{"compound": "HfNiCuIn intermetallic", "space_group": "P-3m1", "method": "r²SCAN", "bulk modulus B_0 [GPa]": 142}